Simulation summary

CoGeON (P4/mmm); DFT (r2SCAN); shortest Co–O bond length: 2.12 Å; shortest Ge–N bond length: 2.12 Å
Pa$_{2}$OF$_{8}$ (C2/m); DFT (r2SCAN); m$_{e}$* (DOS): 10 m₀; 300 K effective density of conduction-band states N$_{C}$: 7.9e+20 per cm³; splitting between the lowest and second-lowest conduction bands: 0.03 eV; m$_{h}$*: 4.7 m₀; m$_{dh}$*: 7.5 m₀; N$_{V}$ (300 K): 5.1e+20 per cm³
VMgCuO$_{4}$ (Cmcm), Zn atom occupying a Cu lattice site (Zn$_{Cu}$), in the growth environment that most promotes this defect; r²SCAN with HSE06 band edges (remark: further charges may be stable); defect formation energy at mid-gap: 0.79 eV
antiferrodistortive TiSrO$_{3}$; r²SCAN+U; net spin moment: 0.00 μ_B/atom